Calculated properties

LaAsTe in No. 129 | r2SCAN+rVV10 | cell volume V: 169.3 Å³ | number of atoms in the cell: 6 | volume per atom: 28.22 Å³
aluminum(III) oxide (Al2O3) in No. 148 | DFT (PBEsol) | volume of the unit cell (hexagonal axes, Z = 6): 270.0 Å³ | volume per atom: 9.000 Å³
SnSiO4 in No. 3 | MACE-MPA-0 (machine-learned potential) | unit-cell volume: 286.0 Å³ | number of formula units Z: 3
TiAl3-type InPd3 | DFT (PBEsol) | unit-cell volume (Z = 2): 125.2 Å³
Zn4PtSeTe4 in No. 99 | DFT (PBE) | cell volume: 242.5 Å³ | number of atoms in the cell: 10
disilicon dinitride oxide (Si2N2O) in No. 36 | MACE-MPA-0 (machine-learned potential) | conventional cell volume: 243.9 Å³ | number of atoms in the cell: 20 | volume per atom: 12.20 Å³
RbUF6 in No. 148 | DFT (PBEsol) | unit cell volume (hexagonal axes): 431.9 Å³ | number of formula units Z: 3
MgAg9Ga2 in No. 123 | r2SCAN meta-GGA | unit cell volume: 205.3 Å³ | number of atoms in the cell: 12 | volume per atom: 17.11 Å³
C30H28S2 in P-1 | r2SCAN+rVV10 | unit cell volume: 573.0 Å³ | number of atoms in the cell: 60
Li2BaAs2 in I4/mmm | HSE06 hybrid DFT | unit cell volume (Z = 2): 218.0 Å³ | volume per atom: 21.80 Å³
BaTaO2N in P4/mmm | r2SCAN+rVV10 | conventional cell volume: 68.50 Å³ | number of formula units Z: 1
Mg3RuGa3Ge2 in No. 189 | r2SCAN meta-GGA | volume of the unit cell (9 atoms): 154.8 Å³
hexagonal trilithium antimonide in No. 194 | DFT (PBEsol) | volume of the conventional unit cell (Z = 2): 156.0 Å³ | volume per atom: 19.51 Å³
CaBiO2Br in No. 11 | r2SCAN+rVV10 | volume of the unit cell: 206.6 Å³ | number of atoms in the cell: 10
BNH in No. 8 | r2SCAN+D4 | volume of the unit cell: 107.3 Å³ | number of formula units Z: 4
C7H4Br2Se in P21/m | HSE06+D3(BJ) | volume of the conventional unit cell: 397.9 Å³ | number of atoms in the cell: 28
KZrBi in No. 129 | r2SCAN meta-GGA | cell volume (6 atoms): 199.7 Å³
RbKPb2As2 in No. 156 | DFT (PBEsol) | volume of the unit cell: 201.3 Å³ | number of formula units Z: 1 | volume per atom: 33.55 Å³
Ru2C in No. 58 | PET-MAD-S 1.6 (machine-learned potential) | volume of the conventional unit cell: 67.59 Å³ | number of formula units Z: 2 | volume per atom: 11.26 Å³
SrCu2Al in No. 12 | HISS+SOC | conventional cell volume: 173.0 Å³ | number of formula units Z: 2
InGaSe2 in No. 12 | PBE+D3(BJ) | volume of the unit cell: 392.4 Å³ | number of atoms in the cell: 16
HgPbS in P3m1 | DFT-LDA | volume of the unit cell: 72.37 Å³ | number of atoms in the cell: 3
La2In2O2Se3S in No. 26 | r2SCAN+D3(BJ) | conventional cell volume (Z = 2): 423.5 Å³
lithium iodide (LiI) in No. 204 | HSE06 hybrid DFT | unit cell volume (24 atoms): 2146 Å³
CaZnSe2 in No. 31 | r2SCAN+rVV10 | cell volume V (8 atoms): 190.0 Å³ | volume per atom: 23.75 Å³
Pt5Au4 in No. 139 | r2SCAN meta-GGA | unit-cell volume (18 atoms): 291.8 Å³ | volume per atom: 16.21 Å³
Ti2FePtCo2Al2 in No. 115 | SevenNet-l3i5 (machine-learned potential) | unit cell volume (8 atoms): 104.8 Å³
Ag23PbCdO4(PO4)7 in No. 1 | r2SCANh | volume of the conventional unit cell (64 atoms): 886.4 Å³
kesterite AgCuZnSnSe4 | r2SCAN meta-GGA | unit-cell volume: 394.7 Å³ | number of atoms in the cell: 16
TaTi3Si4 in No. 47 | DFT (PBE) | volume of the unit cell: 120.4 Å³ | number of atoms in the cell: 8
tin(IV) oxide (SnO2) in No. 154 | PET-OMat-S+D3(BJ) (machine-learned potential) | volume of the unit cell (Z = 3): 146.5 Å³ | volume per atom: 16.28 Å³
Sn2S3Se in Pm | rev-vdW-DF2 | volume of the unit cell (6 atoms): 145.9 Å³